Computed values

Within r2SCAN, ScPt5Zn4 (space group P4/mmm) is found to have an unscreened Drude plasma energy of 5.05 eV, a minimum unscreened plasma energy over polarizations of 4.82 eV, a localized surface plasmon resonance quality factor −ε$_{1}$/ε$_{2}$ at 633 nm of 0.53, a solar absorptance at zero transmittance of 36 %, a daylight transmittance of a 10 nm film of 28 % and an energy width ΔE of the hyperbolic window of 0.00 eV.
selenospinel CuRh$_{2}$Se$_{4}$ was studied in r2SCAN, where its unscreened Drude plasma energy equals 1.93 eV, its solar absorptance at zero transmittance equals 56 %, its daylight transmittance of a 10 nm film equals 28 % and its mean interband ε″ (800–2500 nm) equals 12.
Within r2SCAN, Sc2RuPdC (space group P4/mmm) is found to have an unscreened Drude plasma energy of 5.40 eV, a minimum unscreened plasma energy over polarizations of 4.44 eV, a lowest-energy plasmon of 9.42 eV, a localized surface plasmon resonance quality factor −ε$_{1}$/ε$_{2}$ at 633 nm of 0.29, a solar absorptance at zero transmittance of 42 % and a daylight transmittance of a 10 nm film of 41 %.
Within r2SCAN, Sc2MgAg (space group Fm-3m) is found to have an unscreened Drude plasma energy of 4.09 eV, a lowest-energy plasmon of 11.57 eV, a solar absorptance at zero transmittance of 46 %, a daylight transmittance of a 10 nm film of 31 % and a mean interband ε″ (800–2500 nm) of 19.
La3Pt2Ge4 (space group C2/m) was studied in r2SCAN, where its unscreened Drude plasma energy equals 2.90 eV, its minimum unscreened plasma energy over polarizations equals 2.17 eV, its lowest-energy plasmon equals 13.74 eV, its solar absorptance at zero transmittance equals 46 %, its daylight transmittance of a 10 nm film equals 28 % and its energy width ΔE of the hyperbolic window equals 0.00 eV.
Within r2SCAN, orthorhombic ScPdAl$_{2}$ (space group Cmcm, orthorhombic) is found to have an unscreened Drude plasma energy of 3.98 eV, a minimum unscreened plasma energy over polarizations of 3.13 eV, a lowest-energy plasmon of 15.38 eV, a localized surface plasmon resonance quality factor −ε$_{1}$/ε$_{2}$ at 633 nm of 0.17, a solar absorptance at zero transmittance of 42 % and a daylight transmittance of a 10 nm film of 27 %.
Within r2SCAN, Co3Zn4 (space group I4/mmm) is found to have an unscreened Drude plasma energy of 6.50 eV, a minimum unscreened plasma energy over polarizations of 6.01 eV, a lowest-energy plasmon of 13.95 eV, a localized surface plasmon resonance quality factor −ε$_{1}$/ε$_{2}$ at 633 nm of 0.31, a solar absorptance at zero transmittance of 33 % and a daylight transmittance of a 10 nm film of 22 %.
tetragonal Nb$_{2}$IrSi$_{2}$ (space group P4/mbm, tetragonal) was studied in r2SCAN, where its unscreened Drude plasma energy equals 2.85 eV, its minimum unscreened plasma energy over polarizations equals 2.66 eV, its lowest-energy plasmon equals 21.19 eV, its solar absorptance at zero transmittance equals 49 %, its daylight transmittance of a 10 nm film equals 20 % and its energy width ΔE of the hyperbolic window equals 0.00 eV.
monoclinic La$_{6}$Ge$_{2}$SeS$_{3}$ (space group C2/m, monoclinic) was studied in r²SCAN+rVV10, where its unscreened Drude plasma energy equals 3.26 eV, its lowest-energy plasmon equals 11.83 eV, its solar absorptance at zero transmittance equals 64 %, its daylight transmittance of a 10 nm film equals 53 %, its energy width ΔE of the hyperbolic window equals 0.00 eV and its mean interband ε″ (800–2500 nm) equals 7.0.
monoclinic ZrPd$_{2}$Pt$_{8}$ (space group C2/m, monoclinic) was studied in r2SCAN, where its unscreened Drude plasma energy equals 3.35 eV, its minimum unscreened plasma energy over polarizations equals 3.21 eV, its localized surface plasmon resonance quality factor −ε$_{1}$/ε$_{2}$ at 633 nm equals 0.65, its solar absorptance at zero transmittance equals 29 %, its daylight transmittance of a 10 nm film equals 18 % and its energy width ΔE of the hyperbolic window equals 0.00 eV.
Within r2SCAN, NpOs2 (space group Fd-3m) is found to have an unscreened Drude plasma energy of 3.27 eV, a lowest-energy plasmon of 16.03 eV, a localized surface plasmon resonance quality factor −ε$_{1}$/ε$_{2}$ at 633 nm of 0.22, a solar absorptance at zero transmittance of 34 %, a daylight transmittance of a 10 nm film of 15 % and a mean interband ε″ (800–2500 nm) of 67.
monoclinic La$_{3}$RhAuO (space group P2$_{1}$/m, monoclinic) was studied in r2SCAN, where its unscreened Drude plasma energy equals 1.90 eV, its minimum unscreened plasma energy over polarizations equals 1.49 eV, its lowest-energy plasmon equals 11.63 eV, its localized surface plasmon resonance quality factor −ε$_{1}$/ε$_{2}$ at 633 nm equals 0.08, its solar absorptance at zero transmittance equals 50 % and its daylight transmittance of a 10 nm film equals 42 %.